Calculated properties

With SevenNet-0 (machine-learned potential), we obtain for Au8Fe (I4/mmm) a ΔH_f of 0.07 eV per atom.
Calculations on RhRbS2 (P-3m1) with PBEsol yield a ΔH_f of -0.80 eV per atom.
Calculations on AuAgO2 (Cmcm) with HSE06 yield a ΔH_f of 0.07 eV per atom.
Calculations on Ti2In3N5 (P3) with r²SCAN yield a ΔH_f of -0.76 eV per atom.
Calculations on CaMgPt2Ge2 (P-3m1) with r²SCAN yield a ΔH_f of -0.83 eV per atom.
Calculations on V3Hg2Br8 (C2/m) with r2SCAN+U+rVV10 yield a ΔH_f of -0.83 eV per atom.
Calculations on Na2Cr3NbSe8 (P2/m) with r²SCAN yield a ΔH_f of -0.99 eV per atom.
With HSE06, we obtain for NbTiSi4 (C2/m) (remark: doubtful: it includes the strain energy of another functional's geometry) a ΔH_f of -0.52 eV per atom.
With r²SCAN, we obtain for CoPdZrSi2 (F222) (F222 order) a ΔH_f of -0.74 eV per atom.
Calculations on PdRh5Mn6 (Cmmm) with MACE-MPA-0 (machine-learned potential) yield a ΔH_f of -0.22 eV per atom.
Calculations on Ag2AlBS4 (I-4) with r²SCAN yield a ΔH_f of -0.61 eV per atom.
Calculations on Ir2CaSrO6 (C2/m) with r²SCAN yield a ΔH_f of -1.87 eV per atom.
Calculations on GaRbSi7P2 (P21/c) with HSE06 yield a ΔH_f of -0.19 eV per atom.
Calculations on C14H10Cl4Fe2N8 (P21/c) with r2SCAN+rVV10 yield a ΔH_f of -0.17 eV per atom.
With r²SCAN, we obtain for Fe4CsTe4 (C2/m) a ΔH_f of -0.28 eV per atom.
With LDA, we obtain for zinc aluminum telluride (Fd-3m) a ΔH_f of -0.39 eV per atom.